DFT results

r2SCAN predicts that AgAlO2 in I-42d has a conventional cell volume (16 atoms) of 202.4 Å³.
r²SCAN+rVV10 gives ZnMg₁₃Se₁₄ in P3m1, #156 a conventional cell volume of 573.2 Å³, a number of atoms in the cell of 28 and a volume per atom of 20.47 Å³.
PBEsol predicts that bcc Au has a conventional cell volume of 34.64 Å³ and a number of atoms in the cell of 2.
PBEsol gives C₆H₂₈N₆S₆Sn₂ in P1̄, #2 a conventional cell volume of 1050 Å³, a number of atoms in the cell of 96 and a volume per atom of 10.94 Å³.
r2SCAN predicts that FeMo₅V₆ in Immm, #71 has a conventional cell volume (Z = 2) of 335.3 Å³.
PBEsol gives Zn₂MgO₃ in P3̄m1, #164 a conventional cell volume of 115.2 Å³ and a number of atoms in the cell of 12.
CHGNet 0.3.0 (machine-learned potential) gives Fe7Co4Ni3 in P4/mmm a conventional cell volume (14 atoms) of 159.8 Å³ and a volume per atom of 11.41 Å³.
r²SCAN+rVV10 predicts that 1T-NiTe2 in P-3m1 has a conventional cell volume (3 atoms) of 67.86 Å³.
r²SCAN+rVV10 predicts that PbGeTe₃ in P3̄1m, #162 has a conventional cell volume (10 atoms) of 326.6 Å³.
HSE06 predicts that SnNb2O6 in C2/c has a conventional cell volume of 467.3 Å³ and a number of formula units Z of 4.
HSE06 predicts that Al₄Bi₂O₉ in Pbam, #55 has a conventional cell volume of 357.9 Å³ and a number of formula units Z of 2.
SevenNet-l3i5 (machine-learned potential) gives As₂TaNb₃Ge₄Sb₂ in I4mm, #107 a conventional cell volume of 442.4 Å³, a number of formula units Z of 2 and a volume per atom of 18.43 Å³.
r²SCAN+U predicts that MgCr2O4 in Fd-3m has a conventional cell volume (Z = 8) of 581.3 Å³.
r²SCAN+rVV10 gives Co₃IrTe₈ in C2/m, #12 a conventional cell volume of 551.7 Å³ and a number of atoms in the cell of 24.
PBE gives GaCsS₂-mC16 a conventional cell volume (16 atoms) of 530.2 Å³.
r2SCAN predicts that Mn6Ga2SnSi3 in Cmmm (remark: doubtful: it relaxed to a cell whose proportions differ from the given one's by over 8%) has a conventional cell volume of 328.0 Å³ and a number of formula units Z of 2.
r²SCAN+rVV10 gives HgO in Cmcm, #63 a conventional cell volume (Z = 4) of 132.9 Å³.
AM05 predicts that SnNiPdTi in F4̄3m, #216 has a conventional cell volume of 240.8 Å³ and a number of formula units Z of 4.
PBEsol predicts that Cr₂TiB₄ in Immm, #71 has a conventional cell volume of 115.3 Å³ and a number of atoms in the cell of 14.
PBE predicts that CdAg₂Sc in Fm3̄m, #225 has a conventional cell volume (16 atoms) of 311.6 Å³.
r2SCAN gives MoAlB MAB phase in Cmcm a conventional cell volume of 138.6 Å³ and a number of atoms in the cell of 12.
r²SCAN+rVV10 gives AcH2Br in P-3m1 a conventional cell volume (Z = 2) of 165.4 Å³.
r2SCAN predicts that B₄As₃P in Cm, #8 has a conventional cell volume of 210.6 Å³ and a number of formula units Z of 2.
PBEsol predicts that PtMn₃ in P4̄m2, #115 has a conventional cell volume of 50.39 Å³ and a number of atoms in the cell of 4.